Simulation summary

compound; symmetry; system; functional; remark; result; experiment
CdHgTe2; Pmn21; -; r2SCAN + SOC; The undoped crystal's own electrons and holes change the coefficient by 10 μV/K or more up to 10¹⁸ per cm³ at 300 K, up to 10¹⁹ at 600 K and up to 10²⁰ at 900 K, and the second set's often at heavier doping and lower temperature too. Those values, of which some even have their sign reversed, hang on the gap, and on giving electrons and holes the same relaxation time. r2SCAN usually makes a gap too narrow. HSE06 gives these bands a gap of 0.45 eV; "thermopower S (undoped, c direction, 300 K) -194 uV/K; thermopower S (undoped, c direction, 600 K) -127 uV/K; thermopower S (undoped, c direction, 900 K) -106 uV/K"; -
Au5Hf; C2/m; neutral gold-site vacancy (VAu) (site 2 of 3), supercell of 36 atoms; r2SCAN meta-GGA; -; near-Fermi-level density of states (DOS, window half-width ≈ 0.4 eV) 0.409 states/eV per atom; -
B20 AlPt; P213; ε = +3.6% along [111], all other strain components zero; DFT (PBEsol); without LO-TO splitting; ω_max(Γ) 325 cm⁻¹; -
WC-type ruthenium monoboride; -; (10-10) biaxial strain, ε = -2%; HSE06 hybrid DFT; -; lowest ω_opt(Γ) (< 0 if imaginary) 575.4 cm⁻¹; -
TiTa3C4; Pm-3m; -; r2SCAN meta-GGA; -; "avg. Bader vol. (Ti) 8.0 Å³; avg. Bader vol. (Ta) 10.6 Å³; avg. Bader vol. (C) 11.8 Å³"; -
NaCl; F-43m; -; r2SCAN meta-GGA; -; "shear modulus of elasticity 3 GPa; Young's modulus 8 GPa"; "NaCl (Fm-3m): Young's modulus = 39.96 GPa; NaCl (halite, Fm-3m): shear modulus = 14.9 GPa (isotropic polycrystalline average)"
SbSc4Se2; Cmcm; -; r2SCAN meta-GGA; -; "unscreened Drude plasma frequency ħω_p 2.13 eV; minimum unscreened ħω_p over polarizations 1.79 eV; lowest volume plasmon energy E_p 16.88 eV; −Re(ε)/Im(ε) at a wavelength of 633 nm 0.03; opaque-surface solar absorptance α_sol 52 %; daylight transmittance of a 10 nm film 42 %"; -
CuLaP; P-6m2; -; r2SCAN meta-GGA; -; "average La Bader charge 1.49 e; average Cu Bader charge -0.24 e; average P Bader charge -1.25 e"; -
cubic LaAlO3 (110)/OsAs2 (010); -; -; r2SCAN+rVV10; -; "work per unit area to separate the interface into two free surfaces 1.41 J/m^2; d_min (film–substrate) 2.26 Å; interface dipole Δ -0.74 eV"; -
Sr2ZnPoO6; C2/m; -; r2SCAN meta-GGA; -; "per-atom electron population of the occupied Zn(3d) states 9.9; band center ε_3d − E_VBM of occupied Zn states -4.34 eV; per-atom electron population of the occupied Po(6p) states 1.3; band center ε_6p − E_VBM of occupied Po states -4.69 eV; per-atom electron population of the occupied O(2p) states 5.2; band center ε_2p − E_VBM of occupied O states -1.86 eV"; -
CdCl6CrCs; P312; -; r2SCAN+U+rVV10; -; "E_above_hull 47 meV atom⁻¹; volumetric mass density 3.03 g/cm^3"; -
Cs3MoO3F3; R3; -; PET-MAD-S 1.6+D3(BJ) (machine-learned potential); -; compression modulus 34 GPa; -